Crystal & Space group & Case & Theory & Remark & Photon energy at which the absorption coefficient reaches 1 μm⁻¹ [eV] \\
\hline
La2ReO5 & I4/m & gap: HSE06, wavelength: 589, thickness: 500 & r²SCAN with independent particles and HSE06's gap, where absorption reaches 1 per μm & - & 2.23 \\
TiV2O4 & Fd-3m & gap: HSE06, wavelength: 589, thickness: 50 & r²SCAN+U with independent particles and HSE06's gap, where absorption reaches 1 per μm & by direct transitions alone, 0.11 eV above the indirect gap & 2.18 \\
Ag7HgZrNb7O24 & R3 & gap: HSE06, wavelength: 589, thickness: 500 & r²SCAN with independent particles and HSE06's gap, where absorption reaches 1 per μm & by direct transitions alone, 0.24 eV above the indirect gap & 3.62 \\